DFT results

Formula  Space group  Method  Result
HoFeTeO6  P-31c  r2SCAN+U  DOS effective mass m$_{d}$* of the conduction band 16 m_e; effective conduction band density of states (300 K) 1.6e+21 cm^-3; spacing of the two lowest conduction bands in the spin channel of the CBM 0.00 eV; hole effective mass 8.6 m_e; hole density-of-states effective mass 13 m_e; hole effective density of states (Nv) at room temperature 1.1e+21 cm^-3
K$_{3}$AgMn$_{2}$Cl$_{8}$  P-3m1  r2SCAN+U+rVV10  DOS effective mass m$_{d}$* of the conduction band 0.53 m_e; effective conduction band density of states (300 K) 9.8e+18 cm^-3; spacing of the two lowest conduction bands in the spin channel of the CBM 0.60 eV; hole effective mass 2.8 m_e; hole density-of-states effective mass 5.0 m_e; hole effective density of states (Nv) at room temperature 2.8e+20 cm^-3
Cs$_{4}$GeO$_{4}$  P-1  DFT-r2SCAN  DOS effective mass m$_{d}$* of the conduction band 0.60 m_e; effective conduction band density of states (300 K) 1.2e+19 cm^-3; energy offset of the second conduction band from the first 1.14 eV; hole effective mass 9.4 m_e; hole density-of-states effective mass 8.3 m_e; hole effective density of states (Nv) at room temperature 6e+20 cm^-3
CuBF$_{4}$  P2$_{1}$/c  DFT-r2SCAN  DOS effective mass m$_{d}$* of the conduction band 1.2 m_e; effective conduction band density of states (300 K) 3.2e+19 cm^-3; energy offset of the second conduction band from the first 0.58 eV; hole effective mass 38 m_e; hole density-of-states effective mass 17 m_e; hole effective density of states (Nv) at room temperature 1.8e+21 cm^-3
KLiB$_{2}$Br$_{8}$  R-3  r2SCAN+rVV10  DOS effective mass m$_{d}$* of the conduction band 5.4 m_e; effective conduction band density of states (300 K) 3.2e+20 cm^-3; energy offset of the second conduction band from the first 0.00 eV; hole effective mass 4.7 m_e; hole density-of-states effective mass 12 m_e; hole effective density of states (Nv) at room temperature 1e+21 cm^-3
C$_{9}$H$_{5}$BrO$_{2}$  P2$_{1}$  r2SCAN+rVV10  DOS effective mass m$_{d}$* of the conduction band 5.6 m_e; effective conduction band density of states (300 K) 3.3e+20 cm^-3; energy offset of the second conduction band from the first 0.00 eV; hole effective mass 22 m_e; hole density-of-states effective mass 15 m_e; hole effective density of states (Nv) at room temperature 1.4e+21 cm^-3
FrTlI$_{2}$  R-3m  r2SCAN+rVV10  DOS effective mass m$_{d}$* of the conduction band 0.46 m_e; effective conduction band density of states (300 K) 7.7e+18 cm^-3; energy offset of the second conduction band from the first 1.29 eV; hole effective mass 1.9 m_e; hole density-of-states effective mass 5.8 m_e; hole effective density of states (Nv) at room temperature 3.5e+20 cm^-3
Ba$_{2}$Mo$_{2}$F$_{11}$  P3$_{2}$  r2SCAN+U  DOS effective mass m$_{d}$* of the conduction band 18 m_e; effective conduction band density of states (300 K) 1.9e+21 cm^-3; spacing of the two lowest conduction bands in the spin channel of the CBM 0.00 eV; absolute energy difference between the majority- and minority-spin conduction band edges 1.10 eV; hole density-of-states effective mass 16 m_e; hole effective density of states (Nv) at room temperature 1.5e+21 cm^-3
CdZn$_{3}$Se$_{4}$  Amm2  r2SCAN+rVV10  DOS effective mass m$_{d}$* of the conduction band 0.12 m_e; effective conduction band density of states (300 K) 1e+18 cm^-3; energy offset of the second conduction band from the first 1.30 eV; hole effective mass 0.61 m_e; hole density-of-states effective mass 0.91 m_e; hole effective density of states (Nv) at room temperature 2.2e+19 cm^-3
Rb$_{3}$Ce(AsO$_{4}$)$_{2}$  P-3m1  r2SCAN+U  DOS effective mass m$_{d}$* of the conduction band 13 m_e; effective conduction band density of states (300 K) 1.2e+21 cm^-3; spacing of the two lowest conduction bands in the spin channel of the CBM 0.00 eV; absolute energy difference between the majority- and minority-spin conduction band edges 0.13 eV; hole density-of-states effective mass 27 m_e; hole effective density of states (Nv) at room temperature 3.5e+21 cm^-3
Ba$_{2}$OF$_{2}$  P4$_{2}$/mcm  DFT-r2SCAN  DOS effective mass m$_{d}$* of the conduction band 0.64 m_e; effective conduction band density of states (300 K) 1.3e+19 cm^-3; energy offset of the second conduction band from the first 1.86 eV; hole effective mass 8.2 m_e; hole density-of-states effective mass 11 m_e; hole effective density of states (Nv) at room temperature 9.5e+20 cm^-3
BaMo2O2(P2O7)2  P21/c  r2SCAN+U  DOS effective mass m$_{d}$* of the conduction band 23 m_e; effective conduction band density of states (300 K) 2.7e+21 cm^-3; spacing of the two lowest conduction bands in the spin channel of the CBM 0.00 eV; hole effective mass 44 m_e; hole density-of-states effective mass 18 m_e; hole effective density of states (Nv) at room temperature 1.9e+21 cm^-3
Mo3Se4S2  P3m1  r2SCAN+rVV10  DOS effective mass m$_{d}$* of the conduction band 1.4 m_e; effective conduction band density of states (300 K) 4.3e+19 cm^-3; energy offset of the second conduction band from the first 0.91 eV; hole effective mass 1.2 m_e; hole density-of-states effective mass 1.1 m_e; hole effective density of states (Nv) at room temperature 2.8e+19 cm^-3
MgCoFe$_{4}$O$_{8}$  R3m  r2SCAN+U  DOS effective mass m$_{d}$* of the conduction band 2.8 m_e; effective conduction band density of states (300 K) 1.2e+20 cm^-3; spacing of the two lowest conduction bands in the spin channel of the CBM 0.00 eV; absolute energy difference between the majority- and minority-spin conduction band edges 0.43 eV; hole effective mass 2.0 m_e; hole density-of-states effective mass 3.0 m_e
Na(NH$_{3}$)$_{2}$NH$_{2}$  C222$_{1}$  r2SCAN+rVV10  DOS effective mass m$_{d}$* of the conduction band 0.46 m_e; effective conduction band density of states (300 K) 7.9e+18 cm^-3; energy offset of the second conduction band from the first 3.03 eV; hole effective mass 5.1 m_e; hole density-of-states effective mass 12 m_e; hole effective density of states (Nv) at room temperature 1.1e+21 cm^-3
ScTaIr2Sb2  Pmn21  DFT-r2SCAN  DOS effective mass m$_{d}$* of the conduction band 1.0 m_e; effective conduction band density of states (300 K) 2.6e+19 cm^-3; energy offset of the second conduction band from the first 0.00 eV; hole effective mass 0.64 m_e; hole density-of-states effective mass 1.5 m_e; hole effective density of states (Nv) at room temperature 4.8e+19 cm^-3
Cs6OBr4  R-3c  r2SCAN+rVV10  DOS effective mass m$_{d}$* of the conduction band 0.39 m_e; effective conduction band density of states (300 K) 6.1e+18 cm^-3; energy offset of the second conduction band from the first 0.89 eV; hole density-of-states effective mass 24 m_e; hole effective density of states (Nv) at room temperature 2.9e+21 cm^-3; energy offset between the first and second valence bands 0.00 eV
RaCoIO6  P312  DFT-r2SCAN  DOS effective mass m$_{d}$* of the conduction band 3.7 m_e; effective conduction band density of states (300 K) 1.8e+20 cm^-3; energy offset of the second conduction band from the first 0.48 eV; hole effective mass 14 m_e; hole density-of-states effective mass 17 m_e; hole effective density of states (Nv) at room temperature 1.8e+21 cm^-3
CsOsH2Br8  P-1  r2SCAN+rVV10  DOS effective mass m$_{d}$* of the conduction band 4.9 m_e; effective conduction band density of states (300 K) 2.7e+20 cm^-3; spacing of the two lowest conduction bands in the spin channel of the CBM 0.08 eV; hole effective mass 7.9 m_e; hole density-of-states effective mass 6.6 m_e; hole effective density of states (Nv) at room temperature 4.3e+20 cm^-3
Fr2NpBr6  Fm-3m  r2SCAN+rVV10  DOS effective mass m$_{d}$* of the conduction band 11 m_e; effective conduction band density of states (300 K) 9.8e+20 cm^-3; spacing of the two lowest conduction bands in the spin channel of the CBM 0.00 eV; hole effective mass 17 m_e; hole density-of-states effective mass 13 m_e; hole effective density of states (Nv) at room temperature 1.2e+21 cm^-3
Tl$_{3}$PrSm$_{2}$Se$_{6}$  C2/m  r2SCAN+rVV10  DOS effective mass m$_{d}$* of the conduction band 2.5 m_e; effective conduction band density of states (300 K) 9.7e+19 cm^-3; energy offset of the second conduction band from the first 0.21 eV; hole effective mass 0.28 m_e; hole density-of-states effective mass 0.29 m_e; hole effective density of states (Nv) at room temperature 4e+18 cm^-3
NaTl2SbO6  R3  DFT-r2SCAN  DOS effective mass m$_{d}$* of the conduction band 0.24 m_e; effective conduction band density of states (300 K) 3e+18 cm^-3; energy offset of the second conduction band from the first 3.13 eV; hole effective mass 5.6 m_e; hole density-of-states effective mass 13 m_e; hole effective density of states (Nv) at room temperature 1.2e+21 cm^-3
Ba$_{2}$PtHfO$_{6}$  Fm-3m  DFT-r2SCAN  DOS effective mass m$_{d}$* of the conduction band 4.5 m_e; effective conduction band density of states (300 K) 2.4e+20 cm^-3; energy offset of the second conduction band from the first 0.00 eV; hole effective mass 2.6 m_e; hole density-of-states effective mass 11 m_e; hole effective density of states (Nv) at room temperature 9.4e+20 cm^-3
AgCrTiS$_{4}$  P2/m  DFT-r2SCAN  DOS effective mass m$_{d}$* of the conduction band 1.8 m_e; effective conduction band density of states (300 K) 6.2e+19 cm^-3; spacing of the two lowest conduction bands in the spin channel of the CBM 0.00 eV; hole effective mass 0.66 m_e; hole density-of-states effective mass 1.2 m_e; hole effective density of states (Nv) at room temperature 3.1e+19 cm^-3
CsMgInCl$_{6}$  P312  r2SCAN+rVV10  DOS effective mass m$_{d}$* of the conduction band 0.89 m_e; effective conduction band density of states (300 K) 2.1e+19 cm^-3; energy offset of the second conduction band from the first 2.07 eV; hole effective mass 6.4 m_e; hole density-of-states effective mass 24 m_e; hole effective density of states (Nv) at room temperature 2.9e+21 cm^-3
Rb$_{3}$NaU$_{3}$Se$_{8}$  C2/m  r2SCAN+rVV10  DOS effective mass m$_{d}$* of the conduction band 5.6 m_e; effective conduction band density of states (300 K) 3.3e+20 cm^-3; spacing of the two lowest conduction bands in the spin channel of the CBM 0.00 eV; absolute energy difference between the majority- and minority-spin conduction band edges 1.08 eV; hole effective mass 11 m_e; hole density-of-states effective mass 5.7 m_e
rhombohedral Na3Cr3USe8  No. 166  DFT-r2SCAN  DOS effective mass m$_{d}$* of the conduction band 1.7 m_e; effective conduction band density of states (300 K) 5.8e+19 cm^-3; spacing of the two lowest conduction bands in the spin channel of the CBM 0.03 eV; absolute energy difference between the majority- and minority-spin conduction band edges 0.94 eV; hole effective mass 3.7 m_e; hole density-of-states effective mass 4.7 m_e
Na2Pb3US6  C2/m  r2SCAN+rVV10  DOS effective mass m$_{d}$* of the conduction band 11 m_e; effective conduction band density of states (300 K) 8.8e+20 cm^-3; spacing of the two lowest conduction bands in the spin channel of the CBM 0.02 eV; hole effective mass 12 m_e; hole density-of-states effective mass 6.1 m_e; hole effective density of states (Nv) at room temperature 3.8e+20 cm^-3
Sr3Sc4O9  R3  DFT-r2SCAN  DOS effective mass m$_{d}$* of the conduction band 1.8 m_e; effective conduction band density of states (300 K) 6.1e+19 cm^-3; energy offset of the second conduction band from the first 0.54 eV; hole effective mass 6.0 m_e; hole density-of-states effective mass 6.5 m_e; hole effective density of states (Nv) at room temperature 4.2e+20 cm^-3
Gd$_{3}$(SeO$_{3}$)$_{4}$F  P6$_{3}$mc  DFT-r2SCAN  DOS effective mass m$_{d}$* of the conduction band 5.9 m_e; effective conduction band density of states (300 K) 3.6e+20 cm^-3; spacing of the two lowest conduction bands in the spin channel of the CBM 0.00 eV; absolute energy difference between the majority- and minority-spin conduction band edges 0.14 eV; hole effective mass 3.0 m_e; hole density-of-states effective mass 1.9 m_e
C$_{11}$H$_{11}$CuN$_{3}$O$_{8}$  P-1  r2SCAN+rVV10  DOS effective mass m$_{d}$* of the conduction band 20 m_e; effective conduction band density of states (300 K) 2.2e+21 cm^-3; spacing of the two lowest conduction bands in the spin channel of the CBM 0.18 eV; hole density-of-states effective mass 18 m_e; hole effective density of states (Nv) at room temperature 2e+21 cm^-3; separation of the two highest valence bands in the VBM spin channel 0.11 eV
KMnPuBr6  P-31c  r2SCAN+U+rVV10  DOS effective mass m$_{d}$* of the conduction band 20 m_e; effective conduction band density of states (300 K) 2.2e+21 cm^-3; spacing of the two lowest conduction bands in the spin channel of the CBM 0.08 eV; hole density-of-states effective mass 23 m_e; hole effective density of states (Nv) at room temperature 2.9e+21 cm^-3; separation of the two highest valence bands in the VBM spin channel 0.06 eV